DFT results

With Boltzmann equation in the hybrid HSE06, with Ta's mass set to 121.8, we obtain for FePt2TaO8 (Immm) (temperature: 300, mass of: Ta, mass: 121.8) (remark: without scattering by spins, k-mesh untested) a mean lattice thermal conductivity at 300 K by the Boltzmann equation in HSE06, with one element's mass changed of 28.54 W/(m K), a lattice thermal conductivity in its best direction at 300 K by the Boltzmann equation in HSE06, with one element's mass changed of 40.86 W/(m K), a lattice thermal conductivity in its worst direction at 300 K by the Boltzmann equation in HSE06, with one element's mass changed of 22.23 W/(m K), a ratio of the best direction's lattice thermal conductivity to the worst's at 300 K by the Boltzmann equation in HSE06, with one element's mass changed of 1.84, a mean lattice thermal conductivity with one isotope of each element at 300 K by the Boltzmann equation in HSE06, with one element's mass changed of 28.67 W/(m K) and a lattice thermal conductivity along a at 300 K by the Boltzmann equation in HSE06, with one element's mass changed of 22.23 W/(m K).